Pt-In-Al compound Pt9In2Al in #123 | r2SCAN | unit-cell volume 188.3 Å³ | number of formula units Z 1